| crystal | space group | theory | result |
|---|---|---|---|
| SrMgLa2 | Fm-3m, cubic | optB88-vdW | volume of the unit cell (Z = 4) 571.5 Å³ |
| RbMgN3O6 | R3, rhombohedral | r2SCAN+D3(BJ)-ATM | unit-cell volume (hexagonal axes, Z = 3) 409.4 Å³; volume per atom 12.41 Å³ |
| Cd2MgSe3 | I-4m2, tetragonal | PBEsol | cell volume (12 atoms) 330.2 Å³ |
| SrSc3HfInCON | Cmcm | r2SCAN | unit cell volume (Z = 4) 634.7 Å³ |